Simulation summary

Mg₅Pd₁₀Si₁₆ [F4̄3m, #216], free carriers (electrons)
functional: HSE06 with spin–orbit coupling
Seebeck coefficient at 900 K and a carrier concentration of 1e+18 cm⁻³: -47 μV K⁻¹
Seebeck coefficient at 900 K and a carrier concentration of 1e+19 cm⁻³: -47 μV K⁻¹
Seebeck coefficient at 900 K and a carrier concentration of 1e+20 cm⁻³: -48 μV K⁻¹
Seebeck coefficient at 900 K and a carrier concentration of 1e+21 cm⁻³: -43 μV K⁻¹

Sb₂TeS₂ [R3m, #160], holes in the valence band
functional: r2SCAN with spin–orbit coupling
remark: The undoped crystal's own electrons and holes change the coefficient by 10 μV/K or more up to 10¹⁸ per cm³ at 600 K and up to 10¹⁹ at 900 K, and the second set's often at heavier doping and lower temperature too. Those values hang on the gap, and on giving electrons and holes the same relaxation time. r2SCAN usually makes a gap too narrow. HSE06 gives these bands a gap of 0.70 eV
Seebeck coefficient at 900 K and a carrier concentration of 1e+18 cm⁻³: 107 μV K⁻¹
Seebeck coefficient at 900 K and a carrier concentration of 1e+19 cm⁻³: 346 μV K⁻¹
Seebeck coefficient at 900 K and a carrier concentration of 1e+20 cm⁻³: 329 μV K⁻¹
Seebeck coefficient at 900 K and a carrier concentration of 1e+21 cm⁻³: 155 μV K⁻¹